Stillinger-Weber (force field) predicts that orthorhombic SSeTeZn₃ [Imm2, orthorhombic] (remark: without LO-TO splitting) has a top zone-centre optical mode of 426 cm⁻¹.